Simulation summary

HfNi2Pt in Cmcm by DFT-r2SCAN -> lightness (L*) 81, CIE a* 0.00, b* (CIELAB color) 1, C*ab 1
PdZnIn in Cmcm by DFT-r2SCAN -> lightness (L*) 81, CIE a* 1, b* (CIELAB color) 0.00, C*ab 1
MoRhP2 in P63/mmc by DFT-r2SCAN -> lightness (L*) 77, CIE a* -2, b* (CIELAB color) 0.00, C*ab 2
Hf-Ta-Nb compound HfTaNb4 in C2/m by DFT-r2SCAN -> lightness (L*) 76, CIE a* 5, b* (CIELAB color) 0.00, C*ab 5
Mg2Rh2Si (magnesium rhodium silicide) in P4/mbm by DFT-r2SCAN -> lightness (L*) 76, CIE a* 0.00, b* (CIELAB color) 4, C*ab 4
Ba-Mg-Pt-Ag compound BaMgPtAg in R3m by DFT-r2SCAN -> lightness (L*) 77, CIE a* 1, b* (CIELAB color) 11, C*ab 11
La2Cu2AsO2Se in P4mm by DFT-r2SCAN -> lightness (L*) 54, CIE a* -4, b* (CIELAB color) -5, C*ab 6
Co3SnB (cobalt tin boride) in Pm-3m by DFT-r2SCAN -> lightness (L*) 77, CIE a* -5, b* (CIELAB color) 10, C*ab 12
Y4C2Se in R-3m by r2SCAN+rVV10 -> lightness (L*) 63, CIE a* 2, b* (CIELAB color) -3, C*ab 3
CaMg3Ag4 in P4/mmm by DFT-r2SCAN -> lightness (L*) 94, CIE a* -1, b* (CIELAB color) 2, C*ab 2
MgSc3Zr2N6 in C2/m by DFT-r2SCAN -> lightness (L*) 50, CIE a* -5, b* (CIELAB color) -15, C*ab 16
La-Zr-Pd compound La2ZrPd9 in P4/mmm by DFT-r2SCAN -> lightness (L*) 80, CIE a* -3, b* (CIELAB color) 4, C*ab 5
La2Cu4ZnSn in P-3m1 by DFT-r2SCAN -> lightness (L*) 77, CIE a* 5, b* (CIELAB color) 5, C*ab 8
Y-Ag-Al-Sn compound Y3AgAl3Sn2 in P-62m by DFT-r2SCAN -> lightness (L*) 78, CIE a* 0.00, b* (CIELAB color) -1, C*ab 1
Pt2SnSb3 (platinum tin antimonide) in Pm by DFT-r2SCAN -> lightness (L*) 78, CIE a* 0.00, b* (CIELAB color) -4, C*ab 4
ScHf2Zr4Ti in P4/mmm by DFT-r2SCAN -> lightness (L*) 79, CIE a* 2, b* (CIELAB color) 4, C*ab 5